First-principles data

Calculations on Cd3SSe2 in #156 with LDA yield a unit cell volume (12 atoms) of 315.1 Å³.

With HSE06, we obtain for Pb2HfO4 in #135 a unit cell volume (Z = 4) of 510.4 Å³ and a volume per atom of 18.23 Å³.

Calculations on In3GaS4 in #65 with r2SCAN yield a unit cell volume of 350.2 Å³ and a number of formula units Z of 2.

With PBEsol, we obtain for W2Nb2GeSi7 in #99 a unit cell volume of 168.9 Å³ and a number of formula units Z of 1.

With PET-MAD-S 1.6 (machine-learned potential), we obtain for InBiGaAlSb4 in I-4 a unit cell volume (16 atoms) of 546.4 Å³ and a volume per atom of 34.15 Å³.

Calculations on Cs2PdH3Cl in Amm2 with LC-ωPBE yield a unit cell volume (14 atoms) of 359.0 Å³.

Calculations on Cu23VO24 in #2 with r²SCAN+U yield a unit cell volume (Z = 1) of 497.3 Å³ and a volume per atom of 10.36 Å³.

Calculations on Mg2AgGaTe3Se in #1 with r2SCAN yield a unit cell volume of 243.3 Å³, a number of atoms in the cell of 8 and a volume per atom of 30.41 Å³.

Calculations on TlC4N3 (thallium tricyanomethanide) in #167 with r²SCAN+rVV10 yield a unit cell volume (hexagonal axes) of 748.8 Å³ and a number of atoms in the cell of 48.

Calculations on Au2WSiTe5 in #2 with r²SCAN+rVV10 yield a unit cell volume (Z = 4) of 1010 Å³ and a volume per atom of 28.05 Å³.

Calculations on LuRh3H8 in #221 with r2SCAN yield a unit cell volume (Z = 1) of 90.48 Å³.

Calculations on ScNiIn in #51 with r2SCAN yield a unit cell volume of 319.7 Å³ and a number of atoms in the cell of 18.